Within hybrid DFT (HSE06), CoW3(PO4)6 (R3) is found to have a largest magnitude of the magnetisation integrated over one Co-centred atomic sphere of 2.66 Bohr magnetons and a largest magnitude of the magnetisation integrated over one W-centred atomic sphere of 0.45 Bohr magnetons.

Rb$_{3}$Y$_{2}$SbTe$_{6}$ (C2/m) was studied in r2SCAN+rVV10, where its formation energy from the elements equals -1.31 eV per atom.

Bi$_{8}$Te$_{9}$ (R$\bar{3}$m) was studied in r2SCAN+rVV10, where its computed band gap E$_{g}$ equals 0.00 eV.

Within vdW-DF3-opt2, a (110) film of TiRu$_{2}$Si (about 15 Å thick) is found to have a computed band gap E$_{g}$ of 0.00 eV.

Within DFT (r2SCAN), ScCoRhIn (F$\bar{4}$3m) is found to have an In 5s PDOS per atom integrated over occupied states of 1.2, a centroid of the occupied In 5s PDOS (E$_{F}$ = 0) of -6.34 eV, an In 5p PDOS per atom integrated over occupied states of 2.5 and a centroid of the occupied In 5p PDOS (E$_{F}$ = 0) of -2.86 eV.

Within DFT (r2SCAN), HgGa2S2Se2 (C2) (at 1 GPa) is found to have a lowest zone-center optical phonon frequency (negative if imaginary) of 47.73 1/cm, an average ε$_{∞}$ of 6.833 and a directionally averaged long-wavelength refractive index of 2.614.

TiBe2 (Fd-3m) was studied in DFT (r2SCAN), where its CIELAB lightness L* equals 79, its a* value equals 0.00, its b* equals 5 and its chroma (C*$_{ab}$) equals 5.

Within DFT (r2SCAN), CdAu$_{5}$P (P4/mmm) is found to have a lowest zone-center optical phonon frequency (negative if imaginary) of 42.61 1/cm.

PtAu (R$\bar{3}$m) was studied in MS2, where its formation energy from the elements equals 0.03 eV per atom.

Within DFT (PBEsol), MgSnTe2 (P3m1) is found to have a total (electronic + ionic) dielectric constant of 21.3.

Within DFT (r2SCAN), CsLiRhF$_{6}$ (P312) is found to have a computed lowest direct bandgap of 0.53 eV.

Cr2MoF8 (C2/m) was studied in DFT (r2SCAN), where its mean local plus induced spin moment per Cr atom equals 3.46 Bohr magnetons and its mean local plus induced spin moment per Mo atom equals 2.91 Bohr magnetons.